Simulation summary

Within r²SCAN, AgInMgZr (No. 47) is found to have an interband ε2 (0.5 eV) of 44, an interband ε2 (0.75 eV) of 29, an interband ε2 (1 eV) of 21, an interband ε2 (1.25 eV) of 18, an interband ε2 (1.5 eV) of 14 and an interband ε2 (2 eV) of 11. A neutral Co vacancy in Co3AuN (Pm-3m) (35-atom cell) was studied in HSE (remark: doubtful: the cells may be in different spin or electronic states, so their differences needn't come from the stated change), where its net spin moment of the cell equals 36.14 μB and its largest spin moment on one atom equals 2.057 μB. Within r²SCAN, F₆KPuSr (No. 163) is found to have a sizes of spin moments (with spin-orbit coupling, Pu) of 4.24 μB and a net spin moment (with spin-orbit coupling) of 4.86 μB per formula unit. Ca₂Ga (No. 189) was studied in r²SCAN, where its daylight through a 10 nm film equals 45 %, its width of hyperbolic range equals 0.22 eV and its mean interband ε2 from 800 to 2500 nm equals 29. AgCuOS (No. 11) was studied in r²SCAN, where its energy of formation equals -0.29 eV/atom. Within r²SCAN, silver arsenate (Ag₃AsO₄) (No. 218) is found to have a density of 6.64 g/cm³, an energy above competing phases of 9 meV/atom and a cohesive energy of 3.60 eV/atom. When it is measured, the density is 6.657 g/cm³. Within r²SCAN, Cu₂NiPt₉ (No. 123) is found to have a field gradient Vzz (Ni) of 5.89 ×10²¹ V/m², a field gradient's asymmetry (Ni) of 0.00, a quadrupole coupling size (Ni) of 23.1 MHz and a highest NQR line (Ni) of 11.5 MHz. Within PBEsol+DMFT at 600 K with a fixed double counting, paramagnetic, C14 Fe₂W is found to have a paramagnet's gap by DMFT of 0.0 eV, a mass enhancement by DMFT of 1.79, an electronic heat capacity coefficient γ by DMFT, per formula unit of 25.3 mJ/(mol K²), a largest instantaneous local moment along one axis by DMFT of 1.98 μB and a paramagnet's largest lasting local moment along one axis by DMFT of 0.79 μB. AsGeTe (No. 52) was studied in HSE, where its theoretical least direct gap equals 1.62 eV, its theoretical band gap with spin-orbit coupling equals 1.53 eV and its theoretical least direct gap with spin-orbit coupling equals 1.53 eV. antiperovskite CSnY₃ was studied in TM, where its energy of formation equals -0.78 eV/atom. Within GGA-PBEsol, Ag₂Cs₃I (No. 15) (remark: doubtful) is found to have a mean electron mass of 0.74 m_e. BeP₂Si (No. 122) was studied in r2SCAN+rVV10, where its density equals 2.48 g/cm³, its energy above competing phases equals -153 meV/atom and its cohesive energy equals 4.40 eV/atom. Within r²SCAN, BFe₂PSc (No. 107) is found to have an interband ε2 (3 eV) of 12 and an interband ε2 (5 eV) of 7.4. CdCuGaS₃ (No. 9) (temperature: 600, bands: hse06, carriers: holes, doping: 19) was studied in strained cells' stresses (r2SCAN+rVV10), where its longitudinal modulus, as AMSET was given it equals 114 GPa. AuCuFe₂O₄ (No. 187) was studied in HSE12, where its largest spin moment on one atom equals 4.256 μB. Ti2W13Mn (R-3m) was studied in r²SCAN, where its bulk modulus equals 255 GPa.